Calculations on hexagonal In1 Pd1 Y1 (#189) with DFT (r2SCAN) yield an E_form of -0.90 eV/atom. Calculations on Mg2Rh5SiB2 (P4/mbm) with DFT (r2SCAN) yield an interband ε2 at 3 eV of 13 and an interband ε2 at 5 eV of 7.2. Calculations on the SrH2(001) (Pnma)/InP(110) (F-43m) interface with r2SCAN+rVV10 yield an ideal work of separation of 0.831 J/m^2, a closest atomic contact across the interface of 1.85 Å and a dipole-induced potential shift at the interface of -2.25 eV. With DFT (r2SCAN), we obtain for a (211) slab of cubic Ba1 O3 Sc1 (#221) (outermost layer BaScO, subsurface 2 O) an electron work function of 2.79 eV. With r2SCAN+rVV10, we obtain for orthorhombic Bi4 Sb1 Sr2 (#69) an E_form of -0.54 eV/atom. Calculations on hexagonal N1 Sb1 Sr3 (#194) with r2SCAN with spin–orbit coupling yield an intrinsic thermopower at 600 K with a scattering rate proportional to the density of states of 809 uV/K and an intrinsic thermopower at 900 K with a scattering rate proportional to the density of states of 523 uV/K. Calculations on orthorhombic Ba1 O3 Zn2 (#36) (temperature: 300) with hybrid DFT (HSE06) yield a lattice thermal conductivity (LTC) along the highest-LTC direction, HSE06-BTE, 300 K of 3.87 W/m·K, an isotopically pure mean κL at 300 K (HSE06, BTE) of 3.38 W/m·K, a HSE06-BTE ratio of four-phonon to total scattering for heat-conducting modes at T = 300 K of 9.2 %, a phonon MFP at 50% of cumulative κL at 300 K from the HSE06 Boltzmann transport equation of 41.1 nm, a HSE06 lattice thermal conductivity in the a direction at 300 K from the phonon BTE of 2.73 W/m·K and a HSE06-BTE κl ∥ b at 300 K of 3.44 W/m·K. Calculations on Ca2InNbO6 (P21/c) with revPBE yield an E_form of -2.45 eV/atom. Calculations on tetragonal Be2 Hg1 S4 Zn1 (#111) with DFT (r2SCAN) yield an E_form of -0.85 eV/atom. With r2SCAN with spin–orbit coupling, we obtain for negative charge carriers (e⁻) in monoclinic As1 Cd2 Sb3 Sn2 (#5) (remark: The undoped crystal's own electrons and holes change the coefficient by 10 μV/K or more up to 10¹⁸ per cm³ at 300 K, up to 10¹⁸ at 600 K and up to 10¹⁹ at 900 K, and the second set's often at heavier doping and lower temperature too. Those values hang on the gap, and on giving electrons and holes the same relaxation time. r2SCAN usually makes a gap too narrow. HSE06 gives these bands a gap of 0.04 eV) a maximum S²σ/τ at 300 K of 6.4 ×10¹⁰ W/(m K² s), a maximum S²σ/τ at 600 K of 25 ×10¹⁰ W/(m K² s) and a maximum S²σ/τ at 900 K of 49 ×10¹⁰ W/(m K² s). Calculations on orthorhombic S1 Se1 Zn2 (#31) with DFT (r2SCAN) yield an atomic volume of 21.0 A^3/atom. With DFT (r2SCAN), we obtain for orthorhombic Ge2 Ni1 Y1 (#71) an Y 4d orbital occupancy per atom of 2.2, a normalized first moment of the occupied Y 4d projected density of states about EF of -3.01 eV, a Ni 3d orbital occupancy per atom of 8.9, a normalized first moment of the occupied Ni 3d projected density of states about EF of -2.39 eV, a Ge 4s orbital occupancy per atom of 1.4 and a normalized first moment of the occupied Ge 4s projected density of states about EF of -9.00 eV.